DFT results

* tetragonal LaCuOSe(102)/cubic SrTiO3(100) heterojunction: r²SCAN+rVV10 with HSE06 band edges valence offset (film less substrate) 2.18 eV, conduction offset (film less substrate) 1.47 eV
* tetragonal ZrO2(101)/hexagonal BN(0001) heterojunction: r²SCAN+rVV10 with HSE06 band edges valence offset (film less substrate) -1.78 eV, conduction offset (film less substrate) -1.61 eV
* tetragonal CuAlSe2(110)/chalcopyrite MgGeP2(110) heterojunction: DFT-HSE06 (remark: not checked against measurements) valence offset (film less substrate) 0.13 eV, conduction offset (film less substrate) 0.36 eV
* tetragonal ZnSiAs2(110)/cubic AlP(110) heterojunction: r²SCAN+rVV10 with HSE06 band edges (remark: not checked against measurements) valence offset (film less substrate) 1.04 eV, conduction offset (film less substrate) 0.47 eV